MoNiP in P-62m, (10-10) surface, no spin
functional: DFT-r2SCAN
work function: 4.20 eV

monoclinic cobalt monosilicide (CoSi) in P21/c, no. 14, (001) slab, treated as non-magnetic
functional: DFT-r2SCAN
work function: 4.62 eV
lab value: CoSi (P213): work function 4.87 eV (polycrystal)

hexagonal RhY6Sb2 in P-62m, no. 189, (11-20) slab, top layer Y, then 2 Y
functional: r2SCAN+rVV10
work function: 3.23 eV

hexagonal Hf2Y in P6/mmm, no. 191, (10-12) slab
functional: DFT-r2SCAN
work function: 3.31 eV

C40 TaSi2 in P6422, (20-21) surface
functional: r2SCAN+rVV10
work function: 4.49 eV
lab value: TaSi2 (P6222): work function 4.71 eV (298 K)

rhombohedral Zn2PdMg4 in R-3m, no. 166, (0001) slab, film 21.6 angstroms in thickness
functional: DFT (LDA)
work function: 3.58 eV

tetragonal CuAg in P4/nmm, no. 129, (100) slab, film 4.3 angstroms in thickness
functional: DFT-r2SCAN
work function: 4.17 eV

tetragonal MoW3 in P4/mmm, no. 123, (110) slab, top layer half a layer of WMo, then 2 W
functional: DFT-r2SCAN
work function: 3.92 eV

monoclinic Sc8C2N3 in C2/m, no. 12, (001) slab
functional: DFT-r2SCAN
work function: 4.33 eV

Y2PdSi2 in C2/m, (001) surface, ending in Y over Pd
functional: DFT-r2SCAN
work function: 2.69 eV

orthorhombic Hf3GeSi5 in Cmcm, no. 63, (021) slab
functional: DFT-r2SCAN
work function: 4.81 eV

rhombohedral Ni9Mg2La in R-3m, no. 166, (10-11) slab, top layer La, then Ni
functional: DFT-r2SCAN
work function: 2.71 eV